Computed values

Within r2SCAN meta-GGA, Hf₂ZrNi₄Sb₄ (space group I-42m) (at 300 K) is found to have a lattice thermal conductivity of 8.4 W/(m K), an isotopically pure lattice thermal conductivity of 8.5 W/(m K), a lattice thermal conductivity in 100 nm grains of 4.5 W/(m K), a lattice thermal diffusivity of 4.3 mm²/s, an isochoric heat capacity of 1.96 MJ/(m³ K) and a heat capacity weighted anharmonic linewidth percent of frequency of 0.74.

Within r2SCAN with HSE06 band edges, the V_Sn defect in Sr₆SnO₈ (space group Fm-3m) (in the growth that favours it most) is found to have a formation energy with Fermi level in mid gap of 4.91 eV.